First-principles data

Task: estimate the r2SCAN+U result for monoclinic CuP₂O₆ [C2/c, No. 15].
Answer: magnetic moment 0.00 μB per formula unit

Q: What does WC give for fluorite-type CrO₂ (remark: another spin order may be lower)?
A: The magnetic moment is 2.00 μB per formula unit.

Q: What does r2SCAN give for orthorhombic Ni₂SiP [Pmc2₁, No. 26]?
A: The magnetic moment is 0.00 μB per formula unit.

Q: What does OFR2 give for tetragonal zirconium titanium arsenide (ZrTiAs) [I4/mmm, No. 139]?
A: The magnetic moment is 0.00 μB per formula unit.

Q: What does HSE06 give for hexagonal sodium manganese oxide (Na₆MnO₄) [P6₃mc, No. 186] (remark: other calculations of this phase find no net moment)?
A: The magnetic moment is 5.00 μB per formula unit.

Q: What does r2SCAN+rVV10 give for cubic indium gallium phosphide (In₇GaP₈) [F4̄3m, No. 216]?
A: The magnetic moment is 0.00 μB per formula unit.

Q: What does r2SCAN give for tetragonal potassium neptunium fluoride (K₃NpF₈) [I4/mmm, No. 139]?
A: The magnetic moment is 2.00 μB per formula unit.

Task: estimate the PBEsol result for monoclinic VNbAs₂Cl₂ [P2/m, No. 10].
Answer: magnetic moment 0.00 μB per formula unit

Q: What does HSE06 give for tetragonal strontium silver vanadium oxide (SrAg₂V₄O₁₂) [P4/nbm, No. 125]?
A: The magnetic moment is 0.00 μB per formula unit.

Task: estimate the r2SCAN result for tetragonal cesium scandium telluride (CsSc₂Te₂) [I4/mmm, No. 139] (remark: the magnetic order is undecided).
Answer: magnetic moment 3.0 μB per formula unit

Task: estimate the r2SCAN result for monoclinic NaBa₂O(BO₃) [C2/c, No. 15].
Answer: magnetic moment 0.00 μB per formula unit

Q: What does r2SCAN+U give for triclinic copper platinum oxide (Cu₃PtO₆) [P1, No. 1]?
A: The magnetic moment is 0.00 μB per formula unit.

Task: estimate the r2SCAN result for pyrite-type SiAs₂ [Pa3̄, No. 205].
Answer: magnetic moment 0.00 μB per formula unit

Task: estimate the PBE result for triclinic sodium calcium tantalum nitride (NaCa₃TaN₄) [P1̄, No. 2].
Answer: magnetic moment 0.00 μB per formula unit

Task: estimate the HSE06 result for MnCo2Pt5Ni2 [P2/m] (remark: doubtful: the cell isn't fully relaxed; another spin order may be lower).
Answer: magnetic moment 13.24 μB per formula unit

Q: What does HSEsol give for rhombohedral bismuth aluminum iron oxide (Bi₂AlFeO₆) [R3, No. 146] (remark: not the ground state)?
A: The magnetic moment is 5.0 μB per formula unit.

Q: What does r2SCAN give for TcCoAl4 [P6222]?
A: The magnetic moment is 0.00 μB per formula unit.

Task: estimate the r2SCAN result for Ra3Lu4O9 [R-3].
Answer: magnetic moment 0.00 μB per formula unit

Task: estimate the PBEsol result for Mg(BF4)I [P42/ncm].
Answer: magnetic moment 0.00 μB per formula unit

Q: What does HSE06 give for tetragonal sodium indium aluminum telluride (Na₂InAlTe₄) [I4̄2m, No. 121]?
A: The magnetic moment is 0.00 μB per formula unit.

Q: What does r2SCAN give for Cd3(AsO4)2 [C2/m]?
A: The magnetic moment is 0.00 μB per formula unit.

Q: What does rev-vdW-DF2 give for monoclinic IrSeSO₈ [Cm, No. 8] (remark: another spin order may be lower)?
A: The magnetic moment is 1.00 μB per formula unit.

Q: What does r2SCAN+U give for monoclinic chromium fluoride (Cr₅F₁₂) [C2/m, No. 12]?
A: The magnetic moment is 10.00 μB per formula unit.

Q: What does PBEsol+SOC give for hexagonal vanadium indium oxide (VInO₃) [P6₃/mmc, No. 194] (remark: another spin order may be lower)?
A: The magnetic moment is 2.00 μB per formula unit.